Simulation summary

When Rb6Ag3Cr3Se2Cl16 in P1, triclinic (two solute atoms near each other) is calculated with r2SCAN meta-GGA, the shortest distance between the two Se atoms is 2.361 Å.